Computed values

When LaAuO3 (space group Ama2) is calculated with hybrid DFT (HSE06), the calculated min. direct gap is 3.483 eV.
We ran hybrid DFT (HSE06) on Pb2SnTiO6 (space group Fm-3m) (+1.5% biaxial strain in the (001) plane) and found that its calculated min. direct gap is 3.494 eV.